At the PET-MAD-S 1.6 (machine-learned potential) level, C3Hf2Ti in P-3m1 shows an incompressibility of 222 GPa.
At the rev-vdW-DF2 level, Bi3S6Sb in Cm shows a volume of 25.3 Å³ per atom.
According to DFT (r2SCAN), AuCs5Se2 in P4/nmm has a ρ_calc of 4.45 g/cm³, a decomposition energy (negative if stable) of 10 meV per atom and a cohesive energy of 2.53 eV per atom.
According to r2SCAN+rVV10, averaged at 300 K, Mg2P2Se6 in R-3 has an avg. mh* of 0.97 m_0.